Simulation summary

Rb2Pt3S4 (Fmmm), Sm on Pt's site, site 8e at 0.25 0.25 0 | r2SCAN+rVV10 with HSE06 band edges | zero-phonon line for hole capture in charge state 0: 1.55 eV | reorganization energy for hole capture by the q = 0 defect: 0.17 eV | E_em (radiative h⁺ capture, initial charge 0): 1.38 eV | free-to-bound emission linewidth at room temperature (hole capture in charge state 0): 0.22 eV